Simulation summary

crystal; symmetry; functional; result
Th₂Te; P4/nmm, No. 129; r2SCAN+rVV10; "conventional cell volume 182.3 Å³; number of atoms in the cell 6"
YPd₂In₃; P6/mmm, No. 191; DFT-PBEsol; "conventional cell volume (6 atoms) 124.4 Å³; volume per atom 20.73 Å³"
Sc₃SiS₂; Immm, No. 71; DFT-PBEsol; conventional cell volume (12 atoms) 215.6 Å³
Ta₂WAu; Fm3̄m, No. 225; DFT-r2SCAN; conventional cell volume (16 atoms) 276.0 Å³